Simulation summary

Calculations on tetragonal Nb5Si4 (P4_12_12) with DFT-r2SCAN yield a cell volume of 568.8 Å³ and a number of atoms in the cell of 36.
Calculations on monoclinic GaAlBP3 (Cm) with SevenNet-0 (machine-learned potential) yield a cell volume of 209.0 Å³ and a number of atoms in the cell of 12.
Calculations on triclinic ordered Zn0.75Cd0.25AlAsO (P1) with r2SCAN+rVV10 yield a cell volume of 268.6 Å³, a number of atoms in the cell of 16 and a volume per atom of 16.79 Å³.
Calculations on rhombohedral Y7Sc2Rh3Cu3 (R3) with DFT-r2SCAN yield a cell volume (hexagonal axes, Z = 3) of 1025 Å³.
Calculations on trigonal InGa5Bi6 (P3m1) with DFT-HSE06 yield a cell volume (12 atoms) of 397.6 Å³.
Calculations on orthorhombic FeCo2Sn3 (Cmmm) with DFT-PBEsol yield a cell volume of 200.0 Å³, a number of atoms in the cell of 12 and a volume per atom of 16.67 Å³.
With EAM (force field), we obtain for rhombohedral PdFe (R-3m) a cell volume (hexagonal axes) of 79.69 Å³ and a number of formula units Z of 3.
Calculations on C15 HfW2 (Fd-3m) with PET-OMat-S (machine-learned potential) yield a cell volume (Z = 8) of 441.8 Å³.